Simulation summary

Q: What does HSE06 give for tetragonal CsAuI₃?
A: The total spin moment is 0.00 μB/formula unit.

Q: What does r2SCAN give for LiMgTi2TaC2O3 in P3m1?
A: The magnetic moment is 0.00 μB/formula unit.

Task: estimate the r2SCAN result for EuIrTlH₆ in F-43m.
Answer: total spin moment 7.00 μB/formula unit

Q: What does r2SCAN+SOC give for MgSm2Y in P4mm (remark: another spin order may be lower)?
A: The net magnetic moment is 14.15 μB/formula unit.

Task: estimate the PBEsol result for MoGa₂SbO₈ in Cmmm (remark: not the ground state; doubtful: two programs disagree under PBEsol).
Answer: net moment per formula unit 0.17 μB

Task: estimate the r2SCAN result for CsRbHg₃In in R3m.
Answer: net magnetic moment 0.00 μB per formula unit

Task: estimate the r2SCAN+U result for CaV5O7 in P21.
Answer: magnetic moment per formula unit 0.00 μB

Task: estimate the r2SCAN+rVV10 result for Ba₂UCu₂As₄ in C2/m.
Answer: net magnetic moment 0.00 μB per formula unit